Ru5Si4 (Pnma), (102) surface
functional: r²SCAN
surface energy γ: 2.21 J m-2

CdMgSe<sub>2</sub> (P-4m2), (112) slab
functional: r²SCAN
surface energy γ: 0.45 J m-2